First-principles data

monoclinic In2TiSe5 (C2/m, No. 12) by r²SCAN => net magnetic moment μ 0.00 μ_B/atom
Eu2PI (R-3m) by r2SCAN+rVV10 => root-mean-square displacement of Eu along one axis at 298 K 0.101 angstrom, root-mean-square displacement of P along one axis at 298 K 0.099 angstrom, root-mean-square displacement of I along one axis at 298 K 0.113 angstrom